compound	space group	case	method	remark	result	expt.
Ag$_2$Ba$_8$P	C2/m	-	DFT-r2SCAN	-	energy above the convex hull 26 meV atom⁻¹; cohesive energy E$_c$ 2.66 eV per atom; density of states at the Fermi level 0.70 per eV per atom; γ$_{bare}$ 18.0 mJ/(mol K²); D$_{calc}$ 3.91 g cm⁻³	-
TiMnCu4Al2	P4/mmm	-	DFT-r2SCAN	-	energy above the convex hull 15 meV atom⁻¹; cohesive energy E$_c$ 4.10 eV per atom; density of states at the Fermi level 0.37 per eV per atom; γ$_{bare}$ 6.96 mJ/(mol K²); D$_{calc}$ 6.46 g cm⁻³	-
V3Se2	I4/mmm	on the lattice of Nb3Se2	PBEsol+DMFT	-	electronic heat capacity coefficient 20.910 mJ/(mol K²)	-
InCa$_2$SbP	P2$_1$/m	-	r2SCAN+rVV10	-	energy above the convex hull 86 meV atom⁻¹; cohesive energy E$_c$ 3.62 eV per atom; density of states at the Fermi level 0.16 per eV per atom; γ$_{bare}$ 1.85 mJ/(mol K²); D$_{calc}$ 4.39 g cm⁻³; formation energy per atom including spin-orbit coupling -0.940 eV per atom	-
Sn$_4$InCu$_3$La$_2$	P$\bar{4}$m2	-	DFT-r2SCAN	-	energy above the convex hull 35 meV atom⁻¹; cohesive energy E$_c$ 3.96 eV per atom; density of states at the Fermi level 0.16 per eV per atom; γ$_{bare}$ 3.8 mJ/(mol K²); D$_{calc}$ 7.66 g cm⁻³; formation energy per atom including spin-orbit coupling -0.464 eV per atom	-
Ga$_3$Co$_2$Zr$_3$	Cmcm	-	DFT-r2SCAN	-	energy above the convex hull 72 meV atom⁻¹; cohesive energy E$_c$ 4.89 eV per atom; density of states at the Fermi level 0.57 per eV per atom; γ$_{bare}$ 10.80 mJ/(mol K²); D$_{calc}$ 7.46 g cm⁻³	-
V2In	I4/mmm	-	PBEsol+DMFT	-	electronic heat capacity coefficient 6.831 mJ/(mol K²)	-
In$_3$Mg$_2$Sr$_2$	Cmcm	-	DFT-r2SCAN	-	energy above the convex hull 29 meV atom⁻¹; cohesive energy E$_c$ 2.45 eV per atom; density of states at the Fermi level 0.56 per eV per atom; γ$_{bare}$ 9.17 mJ/(mol K²); D$_{calc}$ 4.49 g cm⁻³	-
chromium gallium carbide (Cr2GaC)	C2/m	-	PBEsol+DMFT	-	electronic heat capacity coefficient 18.684 mJ/(mol K²)	Cr2GaC (Cr2AlC type, P63/mmc): Sommerfeld coefficient 20.248 mJ/(mol K²) (specific heat)
Ni$_3$Te$_2$	C2/m	-	r2SCAN+rVV10	-	energy above the convex hull 26 meV atom⁻¹; cohesive energy E$_c$ 4.09 eV per atom; density of states at the Fermi level 0.74 per eV per atom; γ$_{bare}$ 8.75 mJ/(mol K²); D$_{calc}$ 7.96 g cm⁻³; formation energy per atom including spin-orbit coupling -0.134 eV per atom	-
Ru$_3$Y$_5$	I4/mcm	-	DFT-r2SCAN	-	energy above the convex hull 50 meV atom⁻¹; cohesive energy E$_c$ 5.22 eV per atom; density of states at the Fermi level 0.80 per eV per atom; γ$_{bare}$ 15.04 mJ/(mol K²); D$_{calc}$ 6.59 g cm⁻³	-
ordered TiGe$_{0.75}$Si$_{0.25}$	P2$_1$/m	-	DFT-r2SCAN	-	C$_v$(50 K) 6.6 J/(mol K); C$_v$(100 K) 22.8 J/(mol K); C$_v$(200 K) 39.4 J/(mol K); C$_v$(298 K) 44.6 J/(mol K); C$_v$(600 K) 48.4 J/(mol K); C$_v$(1000 K) 49.4 J/(mol K)	-
TiNiPd6	P4/mmm	-	DFT-r2SCAN	-	energy above the convex hull 42 meV atom⁻¹; cohesive energy E$_c$ 4.58 eV per atom; density of states at the Fermi level 0.68 per eV per atom; γ$_{bare}$ 12.80 mJ/(mol K²); D$_{calc}$ 10.69 g cm⁻³	-
Zn$_2$LaBaGe$_2$	P$\bar{3}$m1	-	DFT-r2SCAN	-	energy above the convex hull 5 meV atom⁻¹; cohesive energy E$_c$ 3.47 eV per atom; density of states at the Fermi level 0.53 per eV per atom; γ$_{bare}$ 7.50 mJ/(mol K²); D$_{calc}$ 6.04 g cm⁻³	-
NbHf$_4$C$_4$	I4/m	-	PBEsol+DMFT	-	electronic heat capacity coefficient 11.448 mJ/(mol K²)	-
RuYPO	P4/nmm	(001) plane strained biaxially by -0.5%	PBEsol+DMFT	-	electronic heat capacity coefficient 3.680 mJ/(mol K²)	-
Y3Mg3AgZn2	P-62m	-	DFT-r2SCAN	-	energy above the convex hull 0.0 meV atom⁻¹; cohesive energy E$_c$ 2.90 eV per atom; density of states at the Fermi level 0.78 per eV per atom; γ$_{bare}$ 16.47 mJ/(mol K²); D$_{calc}$ 4.65 g cm⁻³	-
Pt$_5$Pa	F$\bar{4}$3m	-	DFT-r2SCAN	-	C$_v$(50 K) 79.8 J/(mol K); C$_v$(100 K) 120.0 J/(mol K); C$_v$(200 K) 140.4 J/(mol K); C$_v$(298 K) 145.2 J/(mol K); C$_v$(600 K) 148.8 J/(mol K); C$_v$(1000 K) 149.4 J/(mol K)	-
V2Sn3S6Se4	P3m1	+2% uniaxial strain along [11-20]	PBEsol+DMFT	-	electronic heat capacity coefficient 84.66 mJ/(mol K²)	-
RuHf$_3$C$_2$N$_2$	R$\bar{3}$m	in the unit cell of Hf$_3$TaC$_2$N$_2$	PBEsol+DMFT	-	electronic heat capacity coefficient 7.152 mJ/(mol K²)	-
CoSeS	P2$_1$3	(001) slab, 8.3 Å thick layer	PBEsol+DMFT	-	electronic heat capacity coefficient 12.339 mJ/(mol K²)	-
Ca2Ir3Si	R-3m	-	DFT-r2SCAN	-	energy above the convex hull 59 meV atom⁻¹; cohesive energy E$_c$ 5.73 eV per atom; density of states at the Fermi level 0.56 per eV per atom; γ$_{bare}$ 7.92 mJ/(mol K²); D$_{calc}$ 11.02 g cm⁻³; formation energy per atom including spin-orbit coupling -0.679 eV per atom	-
a-GaGeSe (atomic ratio Ga:Ge:Se = 26:25:49)	-	-	r2SCAN+rVV10	a learned potential made the glass	vibrational entropy at 300 K 4.59 k_B per atom; phonon zero-point energy 27.9 meV atom⁻¹	-
ordered InSb$_{0.5}$As$_{0.5}$	P$\bar{4}$m2	-	r2SCAN+rVV10, harmonic, at constant volume	-	C$_v$ (r2SCAN, harmonic, T = 298 K) 48.0 J/(mol K)	-